Computed values

* hexagonal NiCu9 (P-6m2): EAM (force field) cell volume V 118.3 Å³, number of formula units Z 1